Simulation summary

formula; symmetry; system; theory; remark; result
orthorhombic UVO5; Pbcm, #57; temp. 600 K; r2SCAN+U; -; "median heat-carrier speed in the least thermally conductive direction 2.0 km/s; median lifetime of heat-carrying phonons along the direction of lowest thermal conductivity 3.6 ps"
KNaMoS4; P21/m; -; r2SCAN+rVV10 shifted to the HSE06 gap; -; "n∞ 2.40; high-frequency dielectric constant 5.75; refractive index at a wavelength of 589 nm 2.77; birefringence Δn at long wavelengths 0.052; birefringence (λ = 589 nm) 0.156; E_onset (direct absorption, α = 1/μm) 2.39 eV"
Mg2SnSiN4; I-42m; holes; HSE06 + SOC; -; "(S²σ/τ)_max at T = 300 K 12 ×10¹⁰ W/(m K² s); (S²σ/τ)_max at T = 600 K 22 ×10¹⁰ W/(m K² s); (S²σ/τ)_max at T = 900 K 30 ×10¹⁰ W/(m K² s)"
FeN4; P-1; -2% biaxial strain in the (001) plane; PET-OMat-S (machine-learned potential); -; volume 7 Å³/atom
rhombohedral Cs2AuBr; R-3m, #166; -; SevenNet-0 (machine-learned potential); -; E_f -1.1 eV per atom
monoclinic CaP2O6; Cc, #9; O-site N (N_O), at (0.11, 0.1, 0.54) on Wyckoff site 4a, growth optimized to form this defect; r2SCAN with HSE06 band edges; -; "charge-state 0 formation energy (EF at the VB maximum) 2.33 eV; charge-state -1 formation energy (EF at the VB maximum) 4.99 eV"
chalcopyrite CdGeP2; I-42d; -; AMSET without the carriers' screening of phonons (r2SCAN's bands fitted to HSE06's, with spin-orbit coupling); -; "AMSET hole drift mobility at T = 900 K 41 cm²/Vs; maximum p-type power factor at 900 K from AMSET 40.0 μW/(cm K²); S (AMSET, p = 10¹⁹ cm⁻³, T = 900 K) 448 μV/K; peak p-type ZT at 900 K with an assumed lattice thermal conductivity 1.46; AMSET hole mobility along the second-best axis at 900 K 38 cm²/Vs; inverse hole lifetime due to polar phonons in the impurity-free crystal at 900 K 69.5 per ps"
SmN; Fm-3m; -; DFT (r2SCAN); -; bulk modulus B 158 GPa
InGaO3(11-20)/Cu2CdGeSe4(001) junction; -; -; r2SCAN+rVV10; -; "ideal work of separation 0.724 J/m2; shortest interatomic distance across the interface 1.98 Å; interface dipole barrier -0.0671 eV"
orthorhombic MoCr5; Cmmm, #65; -; DFT (r2SCAN); -; "free-carrier plasma frequency 3.27 eV; rms electron group velocity at EF 5.38 ×10⁵ m/s; λ × ρ0 25.6 ×10⁻¹⁶ Ω m²; minimum unscreened plasma frequency 2.56 eV; largest principal value of ωp 3.67 eV; product of resistivity and electron mean free path along the most favourable axis 20.1 ×10⁻¹⁶ Ω m²"
NaCl(100)/Sr3Sn2O7(100) heterojunction; -; -; r2SCAN+rVV10 with HSE06 band edges; -; "VBO (NaCl relative to Sr3Sn2O7) -1.01 eV; CBO (NaCl relative to Sr3Sn2O7) 1.55 eV"
monoclinic Ga2O3; -; C–Sn complex (C_O–Sn_Ga); PBE0; C_O–Sn_Ga(+5) may not be converged; (+5/+1) level relative to the valence band maximum 2.37 eV
SrGa4(112) on Li3NbO4(110); -; -; r2SCAN+rVV10 with HSE06 band edges; this method failed a lab check: a barrier's change between two metals on one substrate; "n-type Schottky barrier 1.06 eV; p-type Schottky barrier 4.42 eV"
tetragonal LiFeAs; P4/nmm, #129; double counting: fixed, kelvin: 600; PBEsol+DMFT at 600 K with a fixed double counting; -; magnetic-ion contribution to the states at the poorer edge of the DMFT gap (0 if there is no gap or a wide band sets it) 0.00 %
rhombohedral P2TeSe6; R3, #146; -; r2SCAN+rVV10 and r2SCAN; signs depend on the cell's orientation; "piezoelectric tensor component e11 -0.06 C m⁻²; piezoelectric tensor component e14 0.19 C m⁻²; piezoelectric tensor component e15 -0.09 C m⁻²; piezoelectric tensor component e22 0.54 C m⁻²; piezoelectric tensor component e31 0.01 C m⁻²; piezoelectric tensor component e33 -0.11 C m⁻²"
hexagonal BaPt5; P6/mmm, #191; -; hybrid DFT (HSE06); -; DOS near EF (about ±0.4 eV) 0.532 states/eV per atom